Calculated properties

Q: What does r2SCAN+rVV10 give for AgCd2InSe4 in Cm?
A: The unit cell volume is 447.5 Å³ and the number of formula units Z is 2.

Q: What does DFT-PBEsol give for Mg3PSb in Cmme?
A: The unit cell volume is 486.0 Å³ and the number of formula units Z is 4.

Task: estimate the DFT (r2SCAN) result for ScFe2Si2 (scandium iron silicide) in No. 139.
Answer: cell volume (10 atoms) 143.7 Å³

Q: What does DFT-PBE give for Zr3Ta3Sb4 (zirconium tantalum antimonide) in No. 38?
A: The cell volume V is 426.2 Å³, the number of formula units Z is 2 and the volume per atom is 21.31 Å³.

Q: What does DFT-PBE give for the Lu-Fe-Ga compound Lu3Fe3Ga8 in No. 71?
A: The unit cell volume is 473.5 Å³, the number of atoms in the cell is 28 and the volume per atom is 16.91 Å³.

Task: estimate the r2SCAN+D3(BJ) result for K2Ga2S3Se in R3m.
Answer: unit cell volume (hexagonal axes) 707.5 Å³, number of formula units Z 3 and volume per atom 29.48 Å³

Q: What does PBE+U give for K2Ni2Sn2O7 (potassium nickel tin oxide) in No. 162?
A: The cell volume V (13 atoms) is 182.3 Å³ and the volume per atom is 14.02 Å³.

Q: What does DFT (r2SCAN) give for La2TiCoO6 in Fm-3m?
A: The volume of the unit cell (Z = 4) is 478.8 Å³.

Q: What does DFT (r2SCAN) give for double perovskite LiSr2ReO6 in Fm-3m?
A: The cell volume (40 atoms) is 483.3 Å³.

Task: estimate the OFR2 result for the Sr-La-Ga compound SrLa2Ga3 in No. 123.
Answer: unit cell volume (6 atoms) 160.5 Å³ and volume per atom 26.75 Å³

Task: estimate the DFT-PBEsol result for 2H-CuAlO2 in No. 194.
Answer: volume of the conventional unit cell 79.28 Å³ and number of atoms in the cell 8

Q: What does DFT (LDA) give for Al4N3P in No. 8?
A: The unit cell volume is 196.3 Å³ and the number of atoms in the cell is 16.

Task: estimate the TM result for Rb4CsH5 (rubidium cesium hydride) in No. 166.
Answer: unit cell volume (hexagonal axes) 807.8 Å³, number of formula units Z 3 and volume per atom 26.93 Å³

Task: estimate the AM05 result for the Al-La compound AlLa2 in No. 123.
Answer: volume of the unit cell (6 atoms) 174.3 Å³

Task: estimate the MACE-MPA-0 (machine-learned potential) result for CdPbSn in Fmmm.
Answer: unit cell volume (24 atoms) 677.2 Å³

Task: estimate the DFT (r2SCAN) result for the Hf-Co-Pd compound HfCo2Pd in No. 123.
Answer: unit cell volume 55.88 Å³ and number of formula units Z 1